Calculated properties

Compound  Space group  Functional  Colour CIELAB (L*)  Colour CIELAB (a*)  Colour CIELAB (b*)  Colour CIELAB (C*)
Nb6SnSb  Pm-3, cubic  r2SCAN meta-GGA  79  0.00  1  1
Ta2Nb5Ir  I4/mmm, tetragonal  r2SCAN meta-GGA  83  1  3  4
Sr2PtZn3  Fmmm, orthorhombic  r2SCAN meta-GGA  83  -5  9  11
La2Pd3AgAl4  P-4m2, tetragonal  r2SCAN meta-GGA  81  3  5  5
Ti2PdAl3  P63/mmc, hexagonal  r2SCAN meta-GGA  79  -2  9  9
LaNbGa  P4/nmm, tetragonal  r2SCAN meta-GGA  77  0.00  -3  3
Zr2RhAu  P4/mmm  r2SCAN meta-GGA  77  5  19  19
Yb2Ru2O7  Fd-3m  r2SCAN meta-GGA  56  4  4  6
VMn2B4  Immm  r2SCAN meta-GGA  78  -2  5  5
La3Au4Sn2  C2/m, monoclinic  r2SCAN meta-GGA  76  1  7  7
Cu3AgAu4  Pmma  r2SCAN meta-GGA  85  0.00  10  10
Y2Ag3ZnAl4  P-4m2, tetragonal  r2SCAN meta-GGA  72  2  -6  6